Calculated properties

ErRe₂ [#194]; r²SCAN; resistivity times mean free path along worst axis 14.7 ×10⁻¹⁶ Ω m²
ordered PtIn₀.₅Al₀.₅ [#47]; r²SCAN; resistivity times mean free path along worst axis 18.0 ×10⁻¹⁶ Ω m²